DFT results

* LiTcB4 (No. 71): r²SCAN magnetization M 0.00 μ_B/atom
* Li3Ir2 (No. 166): PBEsol (remark: the magnetic order is undecided) magnetization M 0.00 μ_B/atom
* Sc6Rh16Si7 (No. 225): r²SCAN magnetization M 0.00 μ_B/atom
* As2I4 (arsenic diiodide) (No. 2): r²SCAN magnetization M 0.00 μ_B/atom
* Li2CuAlSb2 (No. 115): HSE06 magnetization M 0.00 μ_B/atom
* NaNi2Ge2 (I4/mmm): PBE magnetization M 0.00 μ_B/atom
* InTa2S4 (Pmm2): r²SCAN magnetization M 0.00 μ_B/atom
* Zn2GaPN4 (No. 7): r2SCANh magnetization M 0.00 μ_B/atom
* TaNiOs2 (No. 40): r²SCAN magnetization M 0.00 μ_B/atom
* Pb2EuSbO6 (No. 148): r²SCAN magnetization M 0.60 μ_B/atom
* TiGe2OF6 (No. 5): rev-vdW-DF2 magnetization M 0.00 μ_B/atom
* Li4Cu3Ti2O9 (C2/m): r²SCAN (remark: the magnetic order is undecided) magnetization M 0.06 μ_B/atom
* MnF3 (manganic fluoride) (No. 182): r²SCAN magnetization M 1.00 μ_B/atom
* Li5Ti2(N3)N4 (No. 166): r2SCAN+D4 magnetization M 0.00 μ_B/atom
* Zn8Ti3SnO16 (No. 6): r²SCAN magnetization M 0.00 μ_B/atom
* Hf2(CN2)N2 (No. 164): r²SCAN magnetization M 0.00 μ_B/atom